Simulation summary

We ran r²SCAN0 on SnHgCu2S2Se2 (No. 1) (remark: doubtful: it includes the strain energy of another functional's geometry) and found that its E − E(Fmm2 ordering) is 15.12 meV per atom.